With PBEsol+SOC, we obtain for MgSc2Ag (Fm-3m) a volume of the conventional unit cell (Z = 4) of 330.6 Å³.
With mBEEF, we obtain for LaAl2Sn2 (Fmmm) a volume of the unit cell (20 atoms) of 494.2 Å³ and a volume per atom of 24.71 Å³.